Zr3Ni2Ru (P4/mmm) | DFT (r2SCAN) | real part of the dielectric function at 633 nm -1.5 | imaginary part of the dielectric function at 633 nm 15
BaAlSn (P63/mmc) | DFT (r2SCAN) | real part of the dielectric function at 633 nm 10 | imaginary part of the dielectric function at 633 nm 18
Nb3V2Rh (Cmmm) | DFT (r2SCAN) | real part of the dielectric function at 633 nm -7.1 | imaginary part of the dielectric function at 633 nm 28
Pd6Zn5 (Immm) | DFT (r2SCAN) | real part of the dielectric function at 633 nm -6.5 | imaginary part of the dielectric function at 633 nm 16